crystal; space group; method; result
ordered BaMgAl0.5Ga2.5; C222, #21; LDA; "unit cell volume 448.5 Å³; number of atoms in the cell 20"
vacancy-ordered double perovskite cesium hexachlorotungstate(IV); -; PET-MAD-S 1.6 (machine-learned potential); "unit cell volume 1073 Å³; number of formula units Z 4; volume per atom 29.81 Å³"
Cs5AuSn4; R-3, #148; r2SCANh; "unit cell volume (hexagonal axes) 3138 Å³; number of atoms in the cell 60; volume per atom 52.30 Å³"
Mg2AuNi; P4/mmm, #123; rMS-RPBEl; unit cell volume (4 atoms) 63.79 Å³
Sn2Sb2Se5; P-3m1; r2SCAN+rVV10; "unit cell volume 243.9 Å³; number of formula units Z 1"
PbReF6; R-3, #148; MACE-MPA-0 (machine-learned potential); unit cell volume (hexagonal axes, Z = 3) 502.0 Å³
InSnTe; R-3m; r2SCAN; "unit cell volume (hexagonal axes) 667.6 Å³; number of atoms in the cell 18"
TaIrCuAl; F-43m, #216; LDA; "unit cell volume (Z = 4) 224.6 Å³; volume per atom 14.04 Å³"